Q: What does r2SCAN+U give for FeP3O9 (P-1)?
A: The electrons per atom (filled shells, Fe 3d) is 5.6, the band centre from the valence band top (filled shells, Fe 3d) is -6.25 eV, the electrons per atom (filled shells, P 3p) is 1.1, the band centre from the valence band top (filled shells, P 3p) is -6.23 eV, the electrons per atom (filled shells, O 2p) is 5.0 and the band centre from the valence band top (filled shells, O 2p) is -3.56 eV.

Task: estimate the r²SCAN result for CuAu2Al2 (Pmmn).
Answer: electrons per atom (filled shells, Cu 3d) 9.8, band centre from the Fermi level (filled shells, Cu 3d) -2.62 eV, electrons per atom (filled shells, Au 5d) 9.6, band centre from the Fermi level (filled shells, Au 5d) -5.77 eV, electrons per atom (filled shells, Al 3p) 2.3 and band centre from the Fermi level (filled shells, Al 3p) -3.91 eV

Task: estimate the r2SCAN+rVV10 result for monoclinic C₄H₈CuN₂O₄ (P2₁/c).
Answer: electrons per atom (filled shells, N 2p) 4.0, band centre from the valence band top (filled shells, N 2p) -6.04 eV, electrons per atom (filled shells, H 1s) 0.5, band centre from the valence band top (filled shells, H 1s) -6.42 eV, electrons per atom (filled shells, Cu 3d) 9.3 and band centre from the valence band top (filled shells, Cu 3d) -2.19 eV

Q: What does r²SCAN give for wurtzite CdO (P63mc)?
A: The electrons per atom (filled shells, Cd 4d) is 9.9, the band centre from the valence band top (filled shells, Cd 4d) is -6.50 eV, the electrons per atom (filled shells, O 2p) is 5.3 and the band centre from the valence band top (filled shells, O 2p) is -1.96 eV.

Q: What does r²SCAN give for rhombohedral ordered Ba₀.₂₅Sr₀.₇₅Mg₂ (R3m)?
A: The electrons per atom (filled shells, Ba 5p) is 6.0 and the band centre from the Fermi level (filled shells, Ba 5p) is -14.04 eV.

Task: estimate the r²SCAN result for monoclinic PbVO₂(PO₄) (P2₁/c).
Answer: electrons per atom (filled shells, P 3p) 1.0, band centre from the valence band top (filled shells, P 3p) -5.20 eV, electrons per atom (filled shells, O 2p) 4.9 and band centre from the valence band top (filled shells, O 2p) -2.76 eV

Q: What does r²SCAN give for orthorhombic BaLaGe (Cmcm)?
A: The electrons per atom (filled shells, Ba 5p) is 5.9, the band centre from the Fermi level (filled shells, Ba 5p) is -14.13 eV, the electrons per atom (filled shells, La 5d) is 2.2, the band centre from the Fermi level (filled shells, La 5d) is -1.36 eV, the electrons per atom (filled shells, La 4f) is 0.1 and the band centre from the Fermi level (filled shells, La 4f) is -0.90 eV.

Task: estimate the r2SCAN+rVV10 result for monoclinic Rb₂TlTcI₈ (P2/m).
Answer: electrons per atom (filled shells, Rb 4p) 6.0, band centre from the valence band top (filled shells, Rb 4p) -10.70 eV, electrons per atom (filled shells, Tl 6s) 1.6, band centre from the valence band top (filled shells, Tl 6s) -5.39 eV, electrons per atom (filled shells, Tl 6p) 1.4 and electrons per atom (filled shells, Tc 4d) 5.6

Task: estimate the r2SCAN+rVV10 result for monoclinic CsYP₂Se₅S₂ (C2).
Answer: electrons per atom (filled shells, Cs 5p) 6.0, band centre from the valence band top (filled shells, Cs 5p) -7.54 eV, electrons per atom (filled shells, Y 4d) 1.7, electrons per atom (filled shells, P 3p) 2.9, electrons per atom (filled shells, Se 4p) 4.5 and band centre from the valence band top (filled shells, Se 4p) -1.86 eV

Q: What does r²SCAN give for cubic BaSrAgSn (F4̄3m)?
A: The electrons per atom (filled shells, Sn 5p) is 4.0 and the band centre from the Fermi level (filled shells, Sn 5p) is -0.86 eV.

Task: estimate the r²SCAN result for orthorhombic Zr₄GeC₂ (Cmcm).
Answer: electrons per atom (filled shells, Zr 4d) 2.9, band centre from the Fermi level (filled shells, Zr 4d) -2.40 eV, electrons per atom (filled shells, Ge 4s) 1.3, band centre from the Fermi level (filled shells, Ge 4s) -8.89 eV, electrons per atom (filled shells, Ge 4p) 3.1 and band centre from the Fermi level (filled shells, Ge 4p) -2.70 eV

Q: What does r²SCAN give for Cu5Ga3 (Cmcm)?
A: The electrons per atom (filled shells, Cu 3d) is 9.7, the band centre from the Fermi level (filled shells, Cu 3d) is -3.81 eV, the electrons per atom (filled shells, Ga 4s) is 1.3, the band centre from the Fermi level (filled shells, Ga 4s) is -7.35 eV, the electrons per atom (filled shells, Ga 4p) is 2.7 and the band centre from the Fermi level (filled shells, Ga 4p) is -4.42 eV.